DFT results

monoclinic Al2Ga2N3P (Pm)
functional: r2SCAN meta-GGA
cell volume V (8 atoms): 103.5 Å³

Hf4ZnSn (C2/m)
functional: DFT (PBEsol)
cell volume V (Z = 2): 242.6 Å³

In4Al3P5As2 (R3m)
functional: HSE06 hybrid DFT
cell volume V (hexagonal axes, 42 atoms): 1010 Å³
volume per atom: 24.05 Å³

rhombohedral SnCd6Se5Te2 (R3m)
functional: HSE06 hybrid DFT
cell volume V (hexagonal axes, 42 atoms): 1332 Å³
volume per atom: 31.73 Å³

chalcopyrite-type BeSiP2
functional: DFT (PBEsol)
cell volume V: 265.2 Å³
number of formula units Z: 4

orthorhombic Gd2Co2Si5Ge (Amm2)
functional: MACE-MPA-0 (machine-learned potential)
cell volume V: 326.4 Å³
number of formula units Z: 2

monoclinic La3NiPd (P2_1/m)
functional: r2SCAN meta-GGA
cell volume V (Z = 2): 271.5 Å³

Hf5C2N3 (R-3m)
functional: LAK
cell volume V (hexagonal axes, Z = 3): 363.9 Å³

tetragonal TiMoZn4 (P4/mmm)
functional: r2SCAN meta-GGA
cell volume V (6 atoms): 86.60 Å³

AgCuSn2 (P-3m1)
functional: DFT (PBEsol)
cell volume V: 81.05 Å³
number of formula units Z: 1

cubic Ra2CdNpO6 (Fm-3m)
functional: r2SCAN+U
cell volume V (Z = 4): 657.6 Å³

tetragonal HfZrGe2O8 (I-4)
functional: MACE-MPA-0 (machine-learned potential)
cell volume V: 257.2 Å³
number of formula units Z: 2

beta-lithium metagallate
functional: DFT (PBE)
cell volume V: 178.3 Å³
number of formula units Z: 4

hexagonal sodium β-alumina (P6_3/mmc)
functional: revPBE+D3
cell volume V (58 atoms): 618.9 Å³

trigonal Ca3Cu2Zn2As4 (P-3m1)
functional: r2SCAN meta-GGA
cell volume V: 222.9 Å³
number of formula units Z: 1

monoclinic Cd3Se2Te (P2/m)
functional: DFT (PBEsol)
cell volume V: 288.6 Å³
number of atoms in the cell: 12

FeB-type hafnium monosilicide
functional: r2SCAN+SOC
cell volume V: 135.1 Å³
number of atoms in the cell: 8

Sr3Ni7B2 (R-3m)
functional: r2SCAN meta-GGA
cell volume V (hexagonal axes): 518.8 Å³
number of formula units Z: 3
volume per atom: 14.41 Å³

orthorhombic TiTaCo4Ir2 (Pmm2)
functional: DFT (PBEsol)
cell volume V (Z = 1): 99.39 Å³

In2Sb2SeSTe4 (Cm)
functional: SCAN+rVV10
cell volume V: 597.7 Å³
number of formula units Z: 2

tetragonal CuAgAl2O4 (I-4)
functional: r2SCAN+D3(BJ)-ATM
cell volume V: 187.3 Å³
number of atoms in the cell: 16

AuSbBr4 (C2/c)
functional: r2SCAN+rVV10
cell volume V: 872.6 Å³
number of atoms in the cell: 24

orthorhombic CuPSe (Pnma)
functional: r2SCANh
cell volume V (12 atoms): 231.8 Å³

trigonal GaAlNP (P3m1)
functional: r2SCAN meta-GGA
cell volume V (8 atoms): 122.3 Å³